DFT results

Q: What does r²SCAN give for the Ti-Co-Al compound TiCo<sub>4</sub>Al (F-43m)?
A: The ħω_p (intraband, unscreened) is 3.29 eV, the lowest plasmon energy is 16.61 eV, the localised surface plasmon Q factor (−ε<sub>1</sub>/ε<sub>2</sub>) for 633 nm light is 0.26, the opaque-surface solar absorptance α<sub>sol</sub> is 36 %, the T<sub>lum</sub> (film thickness 10 nm) is 20 % and the average imaginary part of the interband relative permittivity (800–2500 nm) is 58.

Task: estimate the r²SCAN result for the U-Ru-Ga compound URuGa (P-62m).
Answer: ħω_p (intraband, unscreened) 2.52 eV, lowest principal unscreened plasma frequency 2.45 eV, lowest plasmon energy 15.65 eV, opaque-surface solar absorptance α<sub>sol</sub> 40 %, T<sub>lum</sub> (film thickness 10 nm) 17 % and spectral width of the hyperbolic regime 0.00 eV

Q: What does r²SCAN give for the Ni-Zn-Ga compound NiZn<sub>8</sub>Ga<sub>2</sub> (C2/m)?
A: The ħω_p (intraband, unscreened) is 5.94 eV, the lowest principal unscreened plasma frequency is 4.68 eV, the lowest plasmon energy is 12.94 eV, the localised surface plasmon Q factor (−ε<sub>1</sub>/ε<sub>2</sub>) for 633 nm light is 0.45, the opaque-surface solar absorptance α<sub>sol</sub> is 25 % and the T<sub>lum</sub> (film thickness 10 nm) is 11 %.

Task: estimate the r²SCAN result for the Ca-Mg-Pt compound CaMg<sub>2</sub>Pt<sub>2</sub> (P4/mbm).
Answer: ħω_p (intraband, unscreened) 5.15 eV, lowest principal unscreened plasma frequency 4.00 eV, lowest plasmon energy 9.24 eV, localised surface plasmon Q factor (−ε<sub>1</sub>/ε<sub>2</sub>) for 633 nm light 0.55, opaque-surface solar absorptance α<sub>sol</sub> 37 % and T<sub>lum</sub> (film thickness 10 nm) 35 %

Task: estimate the r²SCAN result for the calcium magnesium copper germanide CaMgCu<sub>2</sub>Ge<sub>2</sub> (P-3m1).
Answer: ħω_p (intraband, unscreened) 4.80 eV, lowest principal unscreened plasma frequency 4.40 eV, lowest plasmon energy 14.59 eV, opaque-surface solar absorptance α<sub>sol</sub> 47 %, T<sub>lum</sub> (film thickness 10 nm) 44 % and spectral width of the hyperbolic regime 0.00 eV

Q: What does r²SCAN give for the Zr-Ta-Rh compound Zr<sub>2</sub>Ta<sub>3</sub>Rh (P6<sub>3</sub>/mmc)?
A: The ħω_p (intraband, unscreened) is 3.38 eV, the lowest principal unscreened plasma frequency is 3.21 eV, the lowest plasmon energy is 9.24 eV, the localised surface plasmon Q factor (−ε<sub>1</sub>/ε<sub>2</sub>) for 633 nm light is 0.15, the opaque-surface solar absorptance α<sub>sol</sub> is 39 % and the T<sub>lum</sub> (film thickness 10 nm) is 19 %.

Task: estimate the r²SCAN result for CaRh2Sn (Fm-3m).
Answer: ħω_p (intraband, unscreened) 3.44 eV, lowest plasmon energy 13.43 eV, opaque-surface solar absorptance α<sub>sol</sub> 45 %, T<sub>lum</sub> (film thickness 10 nm) 28 % and average imaginary part of the interband relative permittivity (800–2500 nm) 35

Q: What does r²SCAN give for the La-Pd-Pt compound LaPd<sub>4</sub>Pt<sub>2</sub> (I4/mmm)?
A: The ħω_p (intraband, unscreened) is 4.99 eV, the lowest principal unscreened plasma frequency is 4.45 eV, the lowest plasmon energy is 23.55 eV, the localised surface plasmon Q factor (−ε<sub>1</sub>/ε<sub>2</sub>) for 633 nm light is 0.13, the opaque-surface solar absorptance α<sub>sol</sub> is 39 % and the T<sub>lum</sub> (film thickness 10 nm) is 26 %.

Task: estimate the r²SCAN result for Rh6IrPt (P4/mmm).
Answer: ħω_p (intraband, unscreened) 7.88 eV, lowest principal unscreened plasma frequency 7.19 eV, lowest plasmon energy 8.96 eV, localised surface plasmon Q factor (−ε<sub>1</sub>/ε<sub>2</sub>) for 633 nm light 1.1, opaque-surface solar absorptance α<sub>sol</sub> 17 % and T<sub>lum</sub> (film thickness 10 nm) 10 %

Task: estimate the r²SCAN result for the yttrium platinum silicide Y<sub>2</sub>Pt<sub>6</sub>Si (C2/m).
Answer: ħω_p (intraband, unscreened) 3.75 eV, lowest principal unscreened plasma frequency 3.52 eV, lowest plasmon energy 12.89 eV, localised surface plasmon Q factor (−ε<sub>1</sub>/ε<sub>2</sub>) for 633 nm light 0.08, opaque-surface solar absorptance α<sub>sol</sub> 42 % and T<sub>lum</sub> (film thickness 10 nm) 21 %

Task: estimate the r²SCAN result for Ca2PdPt3Ge4 (P-4m2).
Answer: ħω_p (intraband, unscreened) 4.73 eV, lowest principal unscreened plasma frequency 2.59 eV, lowest plasmon energy 14.99 eV, localised surface plasmon Q factor (−ε<sub>1</sub>/ε<sub>2</sub>) for 633 nm light 0.92, opaque-surface solar absorptance α<sub>sol</sub> 34 % and T<sub>lum</sub> (film thickness 10 nm) 39 %

Task: estimate the r²SCAN result for the Mg-Zr-Rh-Zn compound MgZrRhZn (F-43m).
Answer: ħω_p (intraband, unscreened) 4.60 eV, lowest plasmon energy 13.84 eV, opaque-surface solar absorptance α<sub>sol</sub> 44 %, T<sub>lum</sub> (film thickness 10 nm) 23 % and average imaginary part of the interband relative permittivity (800–2500 nm) 27

Task: estimate the r²SCAN result for the bismuth uranium nitride BiU<sub>3</sub>N<sub>4</sub> (P4/mmm).
Answer: ħω_p (intraband, unscreened) 0.88 eV, lowest principal unscreened plasma frequency 0.46 eV, lowest plasmon energy 8.70 eV, opaque-surface solar absorptance α<sub>sol</sub> 55 %, T<sub>lum</sub> (film thickness 10 nm) 31 % and spectral width of the hyperbolic regime 0.00 eV

Task: estimate the r²SCAN result for the Zr-Ni-Rh-Al compound Zr<sub>3</sub>NiRh<sub>2</sub>Al<sub>3</sub> (P-62m).
Answer: ħω_p (intraband, unscreened) 3.33 eV, lowest principal unscreened plasma frequency 1.85 eV, lowest plasmon energy 16.61 eV, opaque-surface solar absorptance α<sub>sol</sub> 42 %, T<sub>lum</sub> (film thickness 10 nm) 16 % and spectral width of the hyperbolic regime 0.00 eV

Task: estimate the r²SCAN result for the Y-Pd-Sn compound Y<sub>3</sub>Pd<sub>4</sub>Sn<sub>4</sub> (Immm).
Answer: ħω_p (intraband, unscreened) 3.07 eV, lowest principal unscreened plasma frequency 2.97 eV, lowest plasmon energy 13.36 eV, opaque-surface solar absorptance α<sub>sol</sub> 50 %, T<sub>lum</sub> (film thickness 10 nm) 28 % and spectral width of the hyperbolic regime 0.00 eV

Q: What does r²SCAN+rVV10 give for the yttrium bismuth arsenide Y<sub>3</sub>Bi<sub>2</sub>As (P-3m1)?
A: The ħω_p (intraband, unscreened) is 2.36 eV, the lowest principal unscreened plasma frequency is 2.26 eV, the lowest plasmon energy is 15.43 eV, the opaque-surface solar absorptance α<sub>sol</sub> is 60 %, the T<sub>lum</sub> (film thickness 10 nm) is 32 % and the spectral width of the hyperbolic regime is 0.00 eV.

Q: What does r²SCAN give for the La-Sc-Al compound La<sub>2</sub>ScAl<sub>3</sub> (R-3m)?
A: The ħω_p (intraband, unscreened) is 2.70 eV, the lowest principal unscreened plasma frequency is 2.20 eV, the lowest plasmon energy is 12.57 eV, the localised surface plasmon Q factor (−ε<sub>1</sub>/ε<sub>2</sub>) for 633 nm light is 0.28, the opaque-surface solar absorptance α<sub>sol</sub> is 37 % and the T<sub>lum</sub> (film thickness 10 nm) is 22 %.

Task: estimate the r²SCAN result for W3CoB4 (Pmm2).
Answer: ħω_p (intraband, unscreened) 4.12 eV, lowest principal unscreened plasma frequency 2.99 eV, opaque-surface solar absorptance α<sub>sol</sub> 41 %, T<sub>lum</sub> (film thickness 10 nm) 20 %, spectral width of the hyperbolic regime 0.00 eV and average imaginary part of the interband relative permittivity (800–2500 nm) 46

Task: estimate the r²SCAN result for the tin ruthenium sulfide SnRuS (P2<sub>1</sub>/c).
Answer: ħω_p (intraband, unscreened) 2.23 eV, lowest principal unscreened plasma frequency 1.85 eV, lowest plasmon energy 19.36 eV, opaque-surface solar absorptance α<sub>sol</sub> 52 %, T<sub>lum</sub> (film thickness 10 nm) 28 % and spectral width of the hyperbolic regime 0.00 eV

Q: What does r²SCAN give for Y2Rh5CuB2 (P4/mbm)?
A: The ħω_p (intraband, unscreened) is 4.05 eV, the lowest principal unscreened plasma frequency is 3.05 eV, the lowest plasmon energy is 13.08 eV, the localised surface plasmon Q factor (−ε<sub>1</sub>/ε<sub>2</sub>) for 633 nm light is 0.08, the opaque-surface solar absorptance α<sub>sol</sub> is 44 % and the T<sub>lum</sub> (film thickness 10 nm) is 24 %.

Task: estimate the r²SCAN result for the Lu-Cu-Al compound LuCu<sub>4</sub>Al (Cmmm).
Answer: ħω_p (intraband, unscreened) 6.54 eV, lowest principal unscreened plasma frequency 5.85 eV, lowest plasmon energy 14.08 eV, localised surface plasmon Q factor (−ε<sub>1</sub>/ε<sub>2</sub>) for 633 nm light 1.7, opaque-surface solar absorptance α<sub>sol</sub> 27 % and T<sub>lum</sub> (film thickness 10 nm) 47 %

Task: estimate the r²SCAN result for V3CP (Pnma).
Answer: ħω_p (intraband, unscreened) 2.74 eV, lowest principal unscreened plasma frequency 2.62 eV, lowest plasmon energy 21.90 eV, localised surface plasmon Q factor (−ε<sub>1</sub>/ε<sub>2</sub>) for 633 nm light 0.03, opaque-surface solar absorptance α<sub>sol</sub> 39 % and T<sub>lum</sub> (film thickness 10 nm) 19 %

Q: What does r²SCAN give for the magnesium cobalt nickel carbide MgCo<sub>2</sub>NiC (P4/mmm)?
A: The ħω_p (intraband, unscreened) is 1.57 eV, the lowest principal unscreened plasma frequency is 1.48 eV, the lowest plasmon energy is 16.43 eV, the localised surface plasmon Q factor (−ε<sub>1</sub>/ε<sub>2</sub>) for 633 nm light is 0.20, the opaque-surface solar absorptance α<sub>sol</sub> is 45 % and the T<sub>lum</sub> (film thickness 10 nm) is 28 %.

Task: estimate the r²SCAN result for the Y-Mg-In compound YMg<sub>11</sub>In (C2/m).
Answer: ħω_p (intraband, unscreened) 4.43 eV, lowest principal unscreened plasma frequency 3.89 eV, lowest plasmon energy 11.13 eV, localised surface plasmon Q factor (−ε<sub>1</sub>/ε<sub>2</sub>) for 633 nm light 1.1, opaque-surface solar absorptance α<sub>sol</sub> 23 % and T<sub>lum</sub> (film thickness 10 nm) 17 %

Q: What does r²SCAN give for CaYPt2Ga4 (Amm2)?
A: The ħω_p (intraband, unscreened) is 4.74 eV, the lowest principal unscreened plasma frequency is 4.18 eV, the lowest plasmon energy is 14.02 eV, the opaque-surface solar absorptance α<sub>sol</sub> is 42 %, the T<sub>lum</sub> (film thickness 10 nm) is 24 % and the spectral width of the hyperbolic regime is 0.00 eV.

Task: estimate the r²SCAN result for the gold indium tin antimonide Au<sub>7</sub>In<sub>2</sub>SnSb<sub>2</sub> (C2/m).
Answer: ħω_p (intraband, unscreened) 5.39 eV, lowest principal unscreened plasma frequency 2.86 eV, lowest plasmon energy 10.97 eV, localised surface plasmon Q factor (−ε<sub>1</sub>/ε<sub>2</sub>) for 633 nm light 0.79, opaque-surface solar absorptance α<sub>sol</sub> 27 % and T<sub>lum</sub> (film thickness 10 nm) 21 %

Q: What does r²SCAN give for the barium germanide Ba<sub>3</sub>Ge<sub>5</sub> (Cmcm)?
A: The ħω_p (intraband, unscreened) is 2.18 eV, the lowest principal unscreened plasma frequency is 2.10 eV, the lowest plasmon energy is 11.62 eV, the opaque-surface solar absorptance α<sub>sol</sub> is 59 %, the T<sub>lum</sub> (film thickness 10 nm) is 34 % and the spectral width of the hyperbolic regime is 0.00 eV.

Task: estimate the r²SCAN result for the Y-V-Ru compound Y<sub>2</sub>VRu<sub>3</sub> (Cmmm).
Answer: ħω_p (intraband, unscreened) 4.24 eV, lowest principal unscreened plasma frequency 4.06 eV, lowest plasmon energy 11.39 eV, localised surface plasmon Q factor (−ε<sub>1</sub>/ε<sub>2</sub>) for 633 nm light 0.11, opaque-surface solar absorptance α<sub>sol</sub> 39 % and T<sub>lum</sub> (film thickness 10 nm) 16 %

Task: estimate the r²SCAN result for the Ba-Zn-In compound Ba<sub>2</sub>Zn<sub>15</sub>In<sub>2</sub> (R-3m).
Answer: ħω_p (intraband, unscreened) 3.56 eV, lowest principal unscreened plasma frequency 3.48 eV, lowest plasmon energy 11.35 eV, localised surface plasmon Q factor (−ε<sub>1</sub>/ε<sub>2</sub>) for 633 nm light 0.51, opaque-surface solar absorptance α<sub>sol</sub> 27 % and T<sub>lum</sub> (film thickness 10 nm) 11 %

Q: What does r²SCAN give for the Mg-Ni-Pt compound Mg<sub>3</sub>NiPt<sub>2</sub> (Cmmm)?
A: The ħω_p (intraband, unscreened) is 6.33 eV, the lowest principal unscreened plasma frequency is 5.80 eV, the lowest plasmon energy is 15.50 eV, the localised surface plasmon Q factor (−ε<sub>1</sub>/ε<sub>2</sub>) for 633 nm light is 0.52, the opaque-surface solar absorptance α<sub>sol</sub> is 32 % and the T<sub>lum</sub> (film thickness 10 nm) is 26 %.

Task: estimate the r²SCAN result for ScRuAuZn (Pmmm).
Answer: ħω_p (intraband, unscreened) 3.55 eV, lowest principal unscreened plasma frequency 3.03 eV, lowest plasmon energy 13.41 eV, localised surface plasmon Q factor (−ε<sub>1</sub>/ε<sub>2</sub>) for 633 nm light 0.13, opaque-surface solar absorptance α<sub>sol</sub> 41 % and T<sub>lum</sub> (film thickness 10 nm) 21 %

Task: estimate the r²SCAN result for ZrRhPdAu (Pmmm).
Answer: ħω_p (intraband, unscreened) 2.63 eV, lowest principal unscreened plasma frequency 2.53 eV, lowest plasmon energy 12.24 eV, opaque-surface solar absorptance α<sub>sol</sub> 42 %, T<sub>lum</sub> (film thickness 10 nm) 8 % and spectral width of the hyperbolic regime 0.00 eV